First-principles data

rammelsbergite (NiAs2) (Pnnm) / DFT (LDA) / cell volume V 95.08 Å³ / number of atoms in the cell 6
CaHfSi2O7 (C2, #5) / SevenNet-0+D3(BJ) (machine-learned potential) / cell volume V (Z = 2) 272.3 Å³
ZnLi (Pm-3m, #221) / DFT-r2SCAN / cell volume V 28.51 Å³ / number of formula units Z 1
mercuric selenide (I4/m, #87) / DFT-r2SCAN / cell volume V 530.4 Å³ / number of formula units Z 8
InBP2 (P-4m2) / RPBE+D3 / cell volume V 71.52 Å³ / number of formula units Z 1
chalcopyrite zinc germanium diarsenide / PET-OMat-S (machine-learned potential) / cell volume V 376.8 Å³ / number of atoms in the cell 16
NbHf2TaSi4 (Pmmm, #47) / DFT-PBEsol / cell volume V (8 atoms) 129.3 Å³
Zr3C2 (P6_3/mmc, #194) / DFT-r2SCAN / cell volume V (10 atoms) 158.9 Å³
LiCrB2O4F2 (C2/c, #15) / r2SCAN+U / cell volume V (Z = 4) 343.6 Å³
KO3Cl (Pnma, #62) / DFT-PBEsol / cell volume V 345.2 Å³ / number of atoms in the cell 20
GePH4Cl3 (R3m, #160) / r2SCAN+D4 / cell volume V (hexagonal axes, 27 atoms) 496.3 Å³
HfZrAsP (R3m, #160) / MS-B86bl / cell volume V (hexagonal axes) 228.0 Å³ / number of formula units Z 3 / volume per atom 19.00 Å³